Simulation summary

MACE-MPA-0 (machine-learned potential) gives Cs2Ca2PAs (I-4m2) a bulk elastic modulus of 21 GPa. DFT-r2SCAN gives Th2CN (R-3m) a bulk elastic modulus of 170 GPa. MACE-MPA-0 (machine-learned potential) predicts that BaYNO (P4/mmm) has a bulk elastic modulus of 100 GPa. r2SCAN+rVV10 gives In4SnS7 (Pc) a bulk elastic modulus of 26 GPa.